Simulation summary

C16H10ZnN4S4 in C2, monoclinic; r2SCAN+D3(BJ)-ATM; cell volume V (70 atoms): 847.3 Å³
HfTiBS in R3m; HSE; cell volume V (hexagonal axes): 173.7 Å³; number of atoms in the cell: 12
GaAlP2 in R3m; GGA-PBEsol; cell volume V (hexagonal axes): 243.0 Å³; number of formula units Z: 3
NbPt in Pnma, orthorhombic; r²SCAN; cell volume V (Z = 4): 139.5 Å³